Q: What does mBEEF give for PdMgSrGe2 (I-4m2, #119)?
A: The density of states within about 0.2 eV of the Fermi level is 0.334 states/eV per atom.

Q: What does DFT-PBEsol give for Ni2B (dinickel boride) (I4/mcm, #140) (at 4.5 gigapascals)?
A: The density of states within about 0.2 eV of the Fermi level is 0.597 states/eV per atom.

Task: estimate the MS-PBEl result for a (001) film of SrCa4Au2 (about 8 Å thick (on the ordered crystal's own axes)).
Answer: density of states within about 0.2 eV of the Fermi level 0.660 states/eV per atom

Q: What does DFT-r2SCAN give for an Au2RhSr8(0 1 0) slab (C2/m, #12) (9.6 Å thick film)?
A: The density of states within about 0.2 eV of the Fermi level is 0.577 states/eV per atom.

Task: estimate the r2SCAN+D3(BJ) result for Ca2MgSnN (P4/mmm) (remark: doubtful).
Answer: density of states within about 0.2 eV of the Fermi level 0.348 states/eV per atom

Q: What does r2SCAN+rVV10 give for Al2Ir2FeMnSc2 (P-4m2, #115)?
A: The density of states within about 0.2 eV of the Fermi level is 0.672 states/eV per atom, the spin polarisation near the Fermi level is -35.83 % and the largest spin moment on one atom is 3.931 μB.

Q: What does DFT (LDA) give for Mg6Si2N (Fm-3m)?
A: The density of states within about 0.2 eV of the Fermi level is 0.426 states/eV per atom.

Task: estimate the WC result for Al2NiS4 (C2/m, #12) (remark: not the ground state; doubtful).
Answer: density of states within about 0.2 eV of the Fermi level 0.446 states/eV per atom

Q: What does DFT-r2SCAN give for Al3Hf4 (P6/mmm, #191) (+1.5% (0001) biaxial strain)?
A: The density of states within about 0.2 eV of the Fermi level is 0.357 states/eV per atom, the energy relative to the unstrained cell is 7.559 meV/atom and the mean in-plane stress, positive in tension is 4.114 GPa.

Task: estimate the DFT-PBEsol result for Mn2Ni5Sb (I4/mmm, #139).
Answer: density of states within about 0.2 eV of the Fermi level 0.778 states/eV per atom and largest spin moment on one atom 2.931 μB

Task: estimate the LAK result for CdGeS2 (P4/mmm, #123).
Answer: density of states within about 0.2 eV of the Fermi level 0.029 states/eV per atom

Q: What does MS-PBEl give for Hf2TlC (P63/mmc)?
A: The density of states within about 0.2 eV of the Fermi level is 0.253 states/eV per atom.